SiBCP (R3m) by r2SCAN -> conventional cell volume (hexagonal axes) 134.9 Å³, number of atoms in the cell 12